Compound; Space group; Method; Result
ThMgNa2Te4; No. 10; r2SCAN+rVV10; VBM-referenced center of mass of the occupied Te 5p partial DOS -1.56 eV
CaLa2NpN4; Fmm2; r²SCAN; site-projected magnetic moment of Np 2.48 μB
Cu2LaBaSb2; No. 164; PET-MAD-S 1.6 (machine-learned potential); formation enthalpy -0.89 eV/atom
WHf; No. 129; PBEsol; cell volume per atom 18.2 Å3/atom